Computed values

B11 TiAu, +1% biaxial strain in the (001) plane; PBEsol+DMFT; electronic heat capacity coefficient γ: 2.990 mJ/(mol K²)
CaCoNiGe2 (I-4m2), -3% biaxial strain in the (001) plane; PBEsol+DMFT; electronic heat capacity coefficient γ: 12.095 mJ/(mol K²)
Sc4RuCo (P4/mmm), +1.5% biaxial strain in the (001) plane; PBEsol+DMFT; electronic heat capacity coefficient γ: 18.864 mJ/(mol K²)
tetragonal PtNiCu<sub>2</sub> (P4mm, No. 99); PBEsol+DMFT; electronic heat capacity coefficient γ: 13.732 mJ/(mol K²)
tetragonal Rh<sub>2</sub>Pd<sub>3</sub> (I4/mmm, No. 139); PBEsol+DMFT; electronic heat capacity coefficient γ: 28.300 mJ/(mol K²)
(010) orthorhombic MoInO<sub>4</sub> surface (Cmmm, No. 65), 6.8 Å film; PBEsol+DMFT; electronic heat capacity coefficient γ: 29.934 mJ/(mol K²)
NiS (Fm-3m); PBEsol+DMFT; electronic heat capacity coefficient γ: 4.292 mJ/(mol K²) [expt.: NiS (nickel arsenide structure, P63/mmc): Sommerfeld coefficient = 7.12 mJ/(mol K²) (metallic phase stabilised by non-stoichiometry)]
monoclinic Mg<sub>2</sub>InRu<sub>3</sub>Co<sub>6</sub>C<sub>3</sub> (C2/m, No. 12); PBEsol+DMFT; electronic heat capacity coefficient γ: 67.96 mJ/(mol K²)